formula & space group & case & functional & remark & density of states within about 0.2 eV of the Fermi energy [states/eV per atom] \\
\hline
(110)-oriented AlZnIr2 surface & No. 225 & 12.7 Å thin film & r2SCAN-L & doubtful & 0.489 \\